Crystal  Space group  Method  Result
BiK<sub>3</sub>P<sub>2</sub>S<sub>8</sub>  P2<sub>1</sub>2<sub>1</sub>2<sub>1</sub>  r2SCAN shifted to the HSE06 gap + spin-orbit coupling  refractive index at long wavelengths 2.26; electronic permittivity 5.10; refractive index at 589 nm 2.43; birefringence at long wavelengths 0.076; birefringence at 589 nm 0.121; onset of direct absorption at 1 per μm 2.69 eV
FeYCsS<sub>3</sub>  P2<sub>1</sub>/m  r2SCAN+rVV10 shifted to the HSE06 gap  refractive index at long wavelengths 2.18; electronic permittivity 4.74; refractive index at 589 nm 2.61; birefringence at long wavelengths 0.388; onset of direct absorption at 1 per μm 2.24 eV